Formula & Space group & Theory & Result \\
\hline
Y3Ni8Pt & R3m & DFT-r2SCAN & mean net atomic charge of Y from Bader analysis 1.58 e; mean net atomic charge of Ni from Bader analysis -0.47 e; mean net atomic charge of Pt from Bader analysis -1.02 e \\
NiTaHfSi$_{2}$ & C2/m & DFT-r2SCAN & mean net atomic charge of Hf from Bader analysis 1.57 e; mean net atomic charge of Ta from Bader analysis 0.99 e; mean net atomic charge of Ni from Bader analysis -0.99 e; mean net atomic charge of Si from Bader analysis -0.79 e \\
MgRhIr2 & Imma & DFT-r2SCAN & mean net atomic charge of Mg from Bader analysis 1.62 e; mean net atomic charge of Rh from Bader analysis -0.43 e; mean net atomic charge of Ir from Bader analysis -0.59 e \\
Ru$_{2}$MgCa$_{2}$ & Immm & DFT-r2SCAN & mean net atomic charge of Ca from Bader analysis 1.29 e; mean net atomic charge of Mg from Bader analysis 1.32 e; mean net atomic charge of Ru from Bader analysis -1.95 e \\
Ti$_{3}$PtS$_{8}$ & R$\bar{3}$m & r2SCAN+rVV10 & mean net atomic charge of Pt from Bader analysis 0.50 e; mean net atomic charge of Ti from Bader analysis 1.87 e; mean net atomic charge of S from Bader analysis -0.76 e \\
Cs2LiYBr6 & Fm-3m & r2SCAN+rVV10 & mean net atomic charge of Cs from Bader analysis 0.86 e; mean net atomic charge of Li from Bader analysis 0.91 e; mean net atomic charge of Y from Bader analysis 2.08 e; mean net atomic charge of Br from Bader analysis -0.79 e \\
Zn$_{2}$AgMg$_{8}$ & C2/m & DFT-r2SCAN & mean net atomic charge of Mg from Bader analysis 1.34 e; mean net atomic charge of Ag from Bader analysis -3.70 e; mean net atomic charge of Zn from Bader analysis -3.50 e \\
ZrAgKTeSe$_{2}$ & P2$_{1}$/m & r2SCAN+rVV10 & mean net atomic charge of K from Bader analysis 0.81 e; mean net atomic charge of Ag from Bader analysis 0.06 e; mean net atomic charge of Zr from Bader analysis 1.99 e; mean net atomic charge of Te from Bader analysis -0.66 e; mean net atomic charge of Se from Bader analysis -1.10 e \\